Calculated properties

Hf4Zr2CoBi2 [Amm2]
functional: MACE-MPA-0 (machine-learned potential)
cell volume V: 390.2 Å³
number of atoms in the cell: 18